DFT results

Cl6HgPuRb2 in P-1 by HSE → computed energy band gap 1.2 eV
As4Mg2SiSn in I-4, magnesium monovacancy, crystallographic site 2c, frac. coords. [0, 0.5, 0.25] by r2SCAN+rVV10 with HSE06 band edges (remark: further charges may be stable) → ZPL energy for electron capture by the +2 charge state 1.27 eV, lattice relaxation energy for electron capture by the +2 charge state 0.34 eV, avg. phonon energy (e⁻ capture at q = +2) 16 meV, Huang–Rhys factor S (lower bound, electron capture, q = +2) 21.3, classical barrier for electron capture by multiphonon emission at a center of charge +2 0.63 eV, luminescence band maximum for radiative capture of an electron by the defect with charge +2 0.93 eV